First-principles data

1. rock-salt PbSe: HISS unit cell volume 233.0 Å³, number of atoms in the cell 8
2. GdPd in Cmcm: HSE06 unit cell volume (8 atoms) 185.1 Å³